{"formula": "hexagonal iridium silicide (Ir2Si3)", "sg": "P63/mmc, no. 194", "xc": "r²SCAN", "average net Bader charge per Ir atom [e]": -1.92, "average net Bader charge per Si atom [e]": 1.28}
{"formula": "tetragonal intermetallic Ni3IrGa4", "sg": "I4/mmm, no. 139", "xc": "r²SCAN", "Ni 3d contribution to N(E_F) in states per eV per Ni atom": 0.54, "Ir 5d contribution to N(E_F) in states per eV per Ir atom": 0.57, "Ga 4s contribution to N(E_F) in states per eV per Ga atom": 0.034, "Ga 4p contribution to N(E_F) in states per eV per Ga atom": 0.19}
{"formula": "NiZr6N4", "sg": "Cmcm", "xc": "r²SCAN", "CIELAB lightness L*": 79, "CIE 1976 a* coordinate": 0.00, "yellowness (b*)": 9, "chroma in the CIE L*a*b* colour space": 9}
{"formula": "monoclinic palladium selenide (Pd7Se2)", "sg": "P21/c, no. 14", "case": "dilute Si impurity", "xc": "r²SCAN", "remark": "it replaces Se", "dissolution enthalpy under solute-saturated conditions [eV]": 0.04, "solute relaxation volume [Å³ per solute atom]": -4.9}
{"formula": "monoclinic lead magnesium chromium chloride (PbMgCrCl6)", "sg": "Cc, no. 9", "xc": "r²SCAN+U+rVV10", "minimum Cr–Cl interatomic distance [Å]": 2.41, "minimum Mg–Cl interatomic distance [Å]": 2.45, "minimum Pb–Cl interatomic distance [Å]": 2.80}
{"formula": "tetragonal titanium cobalt boride (Ti3Co5B2)", "sg": "P4/mbm, no. 127", "xc": "r²SCAN", "plasma frequency ω_p [eV]": 2.57, "rms band velocity at the Fermi level [×10⁵ m/s]": 2.77, "ρ_0 × λ [×10⁻¹⁶ Ω m²]": 22.8, "minimum unscreened plasma frequency [eV]": 1.05, "ω_p,max [eV]": 4.19, "best-axis ρλ [×10⁻¹⁶ Ω m²]": 9.16}
{"formula": "α-quartz-type GaAsO4", "sg": "P3121", "case": "holes", "xc": "HSE06 + spin-orbit coupling", "remark": "The holes are so heavy that they may hop rather than move in bands, which the calculation assumes", "Seebeck coefficient at 600 K and a carrier concentration of 1e+18 cm⁻³ [μV/K]": 868, "Seebeck coefficient at 600 K and a carrier concentration of 1e+19 cm⁻³ [μV/K]": 669, "Seebeck coefficient at 600 K and a carrier concentration of 1e+20 cm⁻³ [μV/K]": 471, "Seebeck coefficient at 600 K and a carrier concentration of 1e+21 cm⁻³ [μV/K]": 271}
{"formula": "tetragonal intermetallic BaScPt2Al", "sg": "I-4m2, no. 119", "xc": "r²SCAN", "hyperbolic bandwidth [eV]": 0.00, "absorptive part ε_2 of the interband dielectric function averaged from 800 to 2500 nm": 27}
{"formula": "LaEuGe2O7", "sg": "C2", "xc": "r²SCAN", "average net Bader charge per La atom [e]": 2.25, "average net Bader charge per Eu atom [e]": 2.17, "average net Bader charge per Ge atom [e]": 2.48, "average net Bader charge per O atom [e]": -1.34}
{"formula": "tetragonal intermetallic YCrNi6", "sg": "P4/mmm, no. 123", "xc": "GGA-PBEsol", "frequency of the lowest Γ-point optical mode (negative values denote imaginary frequencies) [cm^-1]": 102.6}
{"formula": "monoclinic ordered Mg0.5Cd0.5Se", "sg": "Cm, no. 8", "xc": "r²SCAN+rVV10", "volume per atom [Å3/atom]": 27}
{"formula": "tetragonal Tl2MnCl5Br", "sg": "I4mm, no. 107", "case": "on the lattice of Cs2MnCl5Br", "xc": "r²SCAN", "max. atomic spin moment m_s [μB]": 3.039}
{"formula": "Sr2BiGaS5", "sg": "Cmc21", "xc": "r²SCAN+rVV10 and r²SCAN", "maximum longitudinal piezoelectric modulus e [C/m2]": 0.26, "maximum longitudinal piezoelectric strain coefficient [pC/N]": 7.9, "highest shear-mode piezoelectric charge coefficient [pC/N]": 13.5, "unsigned hydrostatic piezo coefficient d_h [pC/N]": 1.6, "maximum longitudinal piezoelectric voltage coefficient g_33* [mV m/N]": 54.8, "maximum k_t² [%]": 0.3}
{"formula": "monoclinic intermetallic CaPt2InSn", "sg": "P21/m, no. 11", "xc": "r²SCAN", "compression modulus [GPa]": 99}
{"formula": "orthorhombic intermetallic V2RhPt5", "sg": "Amm2, no. 38", "xc": "r²SCAN", "net magnetic moment μ [Bohr magnetons per atom]": 0.2}
{"formula": "cubic intermetallic ScAu5", "sg": "F-43m, no. 216", "case": "on the lattice of YAu5", "xc": "r²SCAN", "D(E) averaged from about 0.2 eV below to about 0.2 eV above E_F [states/eV per atom]": 0.605}
{"formula": "Y2GaSn", "sg": "Amm2", "xc": "r²SCAN", "calculated VBM–CBM gap [eV]": 0.0}
{"formula": "trigonal potassium scandium indium oxide (K2ScInO4)", "sg": "P-3m1, no. 164", "case": "1 + 1 superlattice", "xc": "SevenNet-0 (machine-learned potential)", "G_VRH [GPa]": 47.10, "Hill-averaged Young's modulus [GPa]": 120.6, "largest normal-mode wavenumber at the simulation cell's Brillouin-zone center [cm^-1]": 538.4, "Poisson's ratio (Hill)": 0.280, "longitudinal sound velocity v_l (polycrystalline) [km s⁻¹]": 5.986, "v_t (polycrystal) [km s⁻¹]": 3.309}
{"formula": "orthorhombic K4Nb2OS10", "sg": "Pca21, no. 29", "xc": "HSE", "calculated direct gap E_g^dir [eV]": 2.47, "calculated electronic band gap E_g with SOC included [eV]": 2.47}
{"formula": "orthorhombic lithium cerium oxide (Li2CeO3)", "sg": "Cmmm, no. 65", "xc": "r²SCAN", "minimum Li–O interatomic distance [Å]": 1.89, "minimum Ce–O interatomic distance [Å]": 2.24}
{"formula": "cubic strontium copper hafnium oxide (SrCu3Hf4O12)", "sg": "Im-3, no. 204", "xc": "r²SCAN shifted to the HSE06 gap", "energy at which direct absorption first reaches 10 per micrometre [eV]": 4.05, "direct absorption coefficient at 589 nm [per μm]": 0.00, "photovoltaic efficiency limit of a 0.5 μm film from direct optical transitions [%]": 0.0}
{"formula": "bilayer with HfSSe on top of WS2", "xc": "r²SCAN+rVV10", "areal binding energy [meV/Å²]": 15.82, "vdW gap width [Å]": 3.427, "interface dipole energy [eV]": 0.028}
{"formula": "Mn3PdPt12", "sg": "P4/mmm", "xc": "r²SCAN", "compression modulus [GPa]": 232}
{"formula": "monoclinic indium gallium aluminum nitride (In6GaAlN8)", "sg": "Pm, no. 6", "case": "neutral native N interstitial, 32-atom cell, from the pure elements", "xc": "r²SCAN+rVV10", "remark": "doubtful: it includes the strain energy of another functional's geometry", "E_form [eV]": 2.4}
{"formula": "tetragonal calcium palladium platinum silicide (Ca2Pd3PtSi4)", "sg": "P-4m2, no. 115", "xc": "r²SCAN", "CIELAB lightness L*": 85, "CIE 1976 a* coordinate": -3, "yellowness (b*)": 15, "chroma in the CIE L*a*b* colour space": 15}
{"formula": "triclinic zinc tantalum oxide (Zn4Ta2O9)", "sg": "P-1, no. 2", "xc": "r²SCAN", "energy above the hull (EAH) [meV per atom]": 29, "cohesion energy [eV atom⁻¹]": 5.46, "D_calc [g/cc]": 7.30, "formation energy with SOC [eV atom⁻¹]": -2.300}
{"formula": "rhombohedral intermetallic Ba2CaPd9", "sg": "R-3m, no. 166", "xc": "r²SCAN", "principal component of the electric field gradient at the barium site [×10²¹ V/m²]": -0.85, "barium electric field gradient (EFG) asymmetry parameter": 0.00, "magnitude of the Ba quadrupole coupling constant [MHz]": 4.84, "highest ν_NQR(Ba) [MHz]": 2.42, "principal component of the electric field gradient at the calcium site [×10²¹ V/m²]": 3.22, "calcium electric field gradient (EFG) asymmetry parameter": 0.00}
{"formula": "rhombohedral calcium titanium trioxide", "sg": "R-3, no. 148", "xc": "r²SCAN", "compression modulus [GPa]": 151, "expt.": "CaTiO3 (Pnma): bulk modulus 176 GPa"}
{"formula": "monoclinic Ag2Ga2TeSe3", "sg": "C2, no. 5", "xc": "r²SCAN+rVV10", "volume per atom [Å3/atom]": 26}
{"formula": "tetragonal dysprosium zirconium antimonide (DyZrSb)", "sg": "I4/mmm, no. 139", "xc": "r²SCAN", "formation energy [eV atom⁻¹]": -0.9}
{"formula": "orthorhombic yttrium zinc carbide (Y3ZnC)", "sg": "Pnma, no. 62", "xc": "r²SCAN", "Re ε_r at 633 nm wavelength": 3.0, "imaginary part of the dielectric constant at a wavelength of 633 nm": 15}
{"formula": "monoclinic sodium mercury manganese chloride (NaHgMnCl5)", "sg": "C2/c, no. 15", "xc": "r²SCAN+U+rVV10", "energy above the hull (EAH) [meV per atom]": 80, "D_calc [g/cc]": 3.66, "formation energy with SOC [eV atom⁻¹]": -1.341}